LaVI₅O₁₆ (P2₁/c, monoclinic) by PBE+D3 → net magnetization 0.04 Bohr magnetons per atom
BaPt₂S₃ (P4₁2₁2, tetragonal), holes by r²SCAN + SOC (remark: The undoped crystal's own electrons and holes change the coefficient by 10 μV/K or more up to 10¹⁸ per cm³ at 900 K, and the second set's often at heavier doping and lower temperature too. Those values hang on the gap, and on giving electrons and holes the same relaxation time. r2SCAN usually makes a gap too narrow) → Seebeck coefficient S at T = 600 K and doping concentration 1e+18 cm⁻³ 657 uV/K, Seebeck coefficient S at T = 600 K and doping concentration 1e+19 cm⁻³ 460 uV/K, Seebeck coefficient S at T = 600 K and doping concentration 1e+20 cm⁻³ 273 uV/K, Seebeck coefficient S at T = 600 K and doping concentration 1e+21 cm⁻³ 139 uV/K
CsBe₄P₃ (P4/mmm, tetragonal) by GAM → lowest ω_opt(Γ) (< 0 if imaginary) 90.94 1/cm
Li₈CeSe₆ (R3̄, rhombohedral) by r2SCAN meta-GGA → number of 5d electrons per cerium atom in filled states 2.2, number of 4f electrons per cerium atom in filled states 1.0, barycentre of the filled part of the Ce 4f band referenced to the valence band edge E_v -0.55 eV, number of 4p electrons per selenium atom in filled states 5.1, barycentre of the filled part of the Se 4p band referenced to the valence band edge E_v -1.23 eV